We ran r²SCAN + SOC on C15H9NO4 (P-1) and found that its valence spin splitting is 0.00 meV, its valence spin splitting coefficient α is 0.00 eV Å, its conduction spin splitting is 0.00 meV and its conduction spin splitting coefficient α is 0.00 eV Å.
When C15H10BrHgI2N3O (P21/m) is calculated with r²SCAN+rVV10, the field gradient Vzz (O) is -15.5 ×10²¹ V/m², the quadrupole coupling size (O) is 9.62 MHz, the highest NQR line (O) is 2.88 MHz, the field gradient Vzz (Br) is 73.8 ×10²¹ V/m² and the field gradient's asymmetry (Br) is 0.09.
We ran r²SCAN+rVV10 on HgB2F6 (C2/c) and found that its field gradient's asymmetry (B) is 0.07.
We ran GGA-PBEsol on AgIn2S3I (Cm) (remark: doubtful) and found that its hole mass (harmonic mean over directions) is 0.355 m_e.
When cubic HoTl(111) on trigonal Mg4Ta2O9(0001) is calculated with r²SCAN+rVV10, the shortest distance across is 2.41 Å and the interface dipole is 1.72 eV.
When Al on Ti's site in TiO2(B) (C2/m) (site 4i at 0.19 0 0.78) is calculated with r²SCAN with HSE06 band edges (remark: further charges may be stable), the zero phonon line (electron capture at charge 0) is 3.24 eV, the relaxation energy (electron capture at charge 0) is 1.40 eV, the mean phonon energy (electron capture at charge 0) is 65 meV, the lower bound on the Huang Rhys factor (electron capture at charge 0) is 21.4, the classical barrier to nonradiative capture (electron capture at charge 0) is 0.61 eV and the emission peak if radiative (electron capture at charge 0) is 1.85 eV.
We ran r²SCAN+rVV10 on BaSn3O4 (P-62c) and found that its density is 6.08 g/cm³, its energy above competing phases is 43 meV/atom and its cohesive energy is 4.88 eV/atom.
When Pu2BiK3S6 (C2/m) is calculated with r²SCAN+rVV10, the mean Bader charge (K) is 0.80 e, the mean Bader charge (Bi) is 1.38 e, the mean Bader charge (Pu) is 1.82 e and the mean Bader charge (S) is -1.24 e.
When Co4Ca3P4 (I-43m) is calculated with r2SCAN meta-GGA, the states at the Fermi level per eV per atom of its element (Ca 3d) is 0.13, the states at the Fermi level per eV per atom of its element (Co 3d) is 0.44 and the states at the Fermi level per eV per atom of its element (P 3p) is 0.20.
When Nb4Ti2Ba7O21 (R-3m) (T = 600 K) is calculated with r2SCAN meta-GGA, the frequency below which heat is carried (50%) is 55 cm-1 and the frequency below which heat is carried (90%) is 247 cm-1.
We ran r2SCAN meta-GGA on a (111)-oriented surface of Li4GeO4 (Cmcm) (top layer O, then Li and 2 Li) and found that its filled surface states above valence top is 0.37 eV, its empty surface states below conduction bottom is 0.19 eV and its tensile surface stress averaged over directions is 0.0 N/m.
When CoTa8Si3 (P422) is calculated with GGA-PBEsol, the shear modulus is 127 GPa and the Young's modulus is 323 GPa.